| crystal | symmetry | case | functional | result |
|---|---|---|---|---|
| C15 UAl2 | - | - | r2SCAN | Vzz(U) 0.00 ×10²¹ V/m²; Vzz(Al) 1.38 ×10²¹ V/m²; Al-site field-gradient asymmetry parameter 0.00; size of the Al NMR quadrupolar coupling CQ 4.90 MHz; max. NQR freq. (Al) 1.47 MHz |
| rhombohedral perovskite BaCeO3 | - | (11-20) surface plane, 6.2 Å film | HSE06 | surface electron affinity χ 1.8 eV |
| BaSr(O2)2 | C2/m | - | r2SCAN | elastic modulus c44 31.6 GPa; elastic modulus c55 29.2 GPa; elastic modulus c66 36.3 GPa; elastic modulus c15 -7.3 GPa; elastic modulus c25 1.7 GPa; elastic modulus c35 11.7 GPa |
| Hg2GeSiSb4 | I-4 | - | mBEEF | atomic volume 30 Å3/atom |
| ZnNbF6 | R-3 | (11-20) surface plane, 10.5 Å film | PBEsol | density of electronic states g(E) within roughly 0.2 eV on either side of the Fermi level 1.224 states/eV per atom |
| BaAu4In3 | P4/mmm | - | r2SCAN | spectral width of the hyperbolic regime 0.00 eV; mean interband ε″ (800–2500 nm) 48 |
| Zn4B6O13 | I-43m | at 600 K | r2SCAN | κL (isotopically pure) 13 W m⁻¹ K⁻¹; isochoric heat capacity per unit volume 3.78 MJ/(m³ K); third- to second-order force ratio F3/F2 in percent at classical thermal displacements 15 |
| C12H14Cl2N2Sn | P21/c | - | HSE06 | calculated energy band gap 3.6 eV |